Computed values

| Formula | Space group | Theory | σ_abs/V for a small spherical nanoparticle in water at λ = 400–700 nm [μm²/μm³] | σ_abs/V for a small spherical nanoparticle in water at λ = 700–1350 nm [μm²/μm³] |
|---|---|---|---|---|
| LaCuSb₂ | P4/nmm, No. 129 | r2SCAN+rVV10 | 13 | 7.0 |
| CsV₂WO₈ | P3̄m1, No. 164 | r2SCAN+U | 2.2 | 9.6 |
| Cu₄Zn₃Ga₂ | R3̄m, No. 166 | DFT (r2SCAN) | 17 | 2.9 |
| Ba3Pd9SbP2 | P-3m1 | DFT (r2SCAN) | 18 | 8.1 |
| La₂PtCuGe₂ | P6̄m2, No. 187 | DFT (r2SCAN) | 20 | 6.0 |
| WMnIr6 | P4/mmm | DFT (r2SCAN) | 6.7 | 3.3 |
| Zr₆IrPt | I4/mmm, No. 139 | DFT (r2SCAN) | 16 | 3.8 |
| TiPd₃ | P6₃/mmc, No. 194 | DFT (r2SCAN) | 7.9 | 2.1 |